formula & space group & functional & mean imaginary dielectric constant ε₂ due to interband transitions at wavelengths of 800 to 2500 nm \\
\hline
Ba3Ir2Zn7 & I4/mmm & r2SCAN & 16 \\
SrMgSn2 & Pnma & r2SCAN & 18 \\
tetragonal Pd12ZnAl3 & #123 & r2SCAN & 29 \\
tetragonal Hf5Ga2Sb & #140 & r2SCAN & 31 \\
orthorhombic Sr2Pd3Sb3 & #71 & r2SCAN+rVV10 & 19 \\
orthorhombic TiSnBi & #70 & r2SCAN & 46 \\
orthorhombic Y3Zn9Si2 & #71 & r2SCAN & 41 \\